Computed values

DFT (r2SCAN) gives tetragonal ScAu$_6$Si$_2$ (space group P4/mmm) an electronic density of states at the Fermi level N(E$_F$) of 0.31 per eV per atom.